{"compound": "orthorhombic SrSnO3", "space_group": "Pnma", "method": "HSE06", "magnetic moment per atom [Bohr magnetons per atom]": 0.00}
{"compound": "GaPtNiRu", "space_group": "F-43m", "system": "on the lattice of RuNiPtAl", "method": "PBEsol", "magnetic moment per atom [Bohr magnetons per atom]": 0.00}
{"compound": "TaScSrBaO6", "space_group": "I-4", "method": "r²SCAN", "magnetic moment per atom [Bohr magnetons per atom]": 0.00}
{"compound": "MnMgGeO4", "space_group": "Pnma", "method": "HSE06", "magnetic moment per atom [Bohr magnetons per atom]": 0.00}
{"compound": "cubic Sr2Si", "space_group": "Fm-3m", "method": "r²SCAN", "magnetic moment per atom [Bohr magnetons per atom]": 0.00}
{"compound": "NbBiK2O6", "space_group": "R3", "method": "r²SCAN", "magnetic moment per atom [Bohr magnetons per atom]": 0.00}
{"compound": "RhAl8Ag15B8Se32", "space_group": "P-4", "method": "r2SCANh", "magnetic moment per atom [Bohr magnetons per atom]": 0.00}
{"compound": "RhNiKCl6", "space_group": "P-31c", "method": "N12-SX", "magnetic moment per atom [Bohr magnetons per atom]": 0.22}
{"compound": "CoTlF3", "space_group": "Pm-3m", "method": "r2SCAN+U", "magnetic moment per atom [Bohr magnetons per atom]": 0.00}
{"compound": "CuAs3", "space_group": "I-42d", "method": "r2SCAN+rVV10", "magnetic moment per atom [Bohr magnetons per atom]": 0.00}
{"compound": "Mn3Sm2Sb4S12", "space_group": "C2/m", "method": "optB88-vdW", "remark": "in its own antiferromagnetic order; 4f moments left out", "magnetic moment per atom [Bohr magnetons per atom]": 0.00}
{"compound": "Ag2Sc2Y", "space_group": "P4/mbm", "method": "r²SCAN", "magnetic moment per atom [Bohr magnetons per atom]": 0.26}
{"compound": "CoCuP2O7", "space_group": "P1", "method": "r2SCAN+U", "magnetic moment per atom [Bohr magnetons per atom]": 0.00}
{"compound": "ReWSe2Te2", "space_group": "P3m1", "method": "LDA", "magnetic moment per atom [Bohr magnetons per atom]": 0.00}
{"compound": "MnNi10", "space_group": "C2/m", "method": "PBEsol", "magnetic moment per atom [Bohr magnetons per atom]": 0.83}
{"compound": "BeAl2SiN4", "space_group": "I-42m", "method": "r2SCAN+rVV10", "magnetic moment per atom [Bohr magnetons per atom]": 0.00}
{"compound": "KAgPuCl5", "space_group": "C2/c", "method": "r2SCAN+rVV10", "magnetic moment per atom [Bohr magnetons per atom]": 0.62}
{"compound": "RhMnSe2", "space_group": "Pmm2", "method": "r2SCAN+rVV10", "magnetic moment per atom [Bohr magnetons per atom]": 0.00}
{"compound": "NaLi2AsO4", "space_group": "Pmn21", "method": "r²SCAN", "magnetic moment per atom [Bohr magnetons per atom]": 0.00}
{"compound": "LiK2RbGe2Si2", "space_group": "Pmmn", "method": "r²SCAN", "magnetic moment per atom [Bohr magnetons per atom]": 0.00}
{"compound": "Pt7Co", "space_group": "I4/mmm", "method": "optB86b-vdW", "magnetic moment per atom [Bohr magnetons per atom]": 0.44}
{"compound": "Al2V6Ti", "space_group": "C2/m", "method": "r²SCAN", "magnetic moment per atom [Bohr magnetons per atom]": 0.00}
{"compound": "MnNiNa2O4", "space_group": "P2/m", "method": "r2SCAN+U", "magnetic moment per atom [Bohr magnetons per atom]": 0.12}
{"compound": "Al5Ni4Co", "space_group": "P3m1", "system": "at 8 GPa", "method": "HSE06", "magnetic moment per atom [Bohr magnetons per atom]": 0.23}